- CMoNTa in P3m1: PBEsol electron-phonon resistivity at 300 K 24.5 μΩ·cm
- HfSbTe in Immm: r²SCAN electron-phonon resistivity at 300 K 73.4 μΩ·cm